chalcopyrite CdGeAs2 | PBEsol | total spin moment per formula unit 0.00 μB
YAlO3 in No. 185 | r2SCAN | total spin moment per formula unit 0.00 μB
Sr3(BO3)2 in No. 167 | HSE06 | total spin moment per formula unit 0.00 μB
ScPt in No. 62 | r2SCAN | total spin moment per formula unit 0.00 μB
TaVCSe2 in No. 156 | r2SCAN+rVV10 | total spin moment per formula unit 0.00 μB
Ca2Pt4Zn3Al3 in No. 191 | r2SCAN+rVV10 | total spin moment per formula unit 0.00 μB
alpha-Sr2VO4 in No. 139 | r2SCAN+U | total spin moment per formula unit 0.00 μB
Ca3LaHfTaO9 in No. 14 | r2SCAN | total spin moment per formula unit 0.00 μB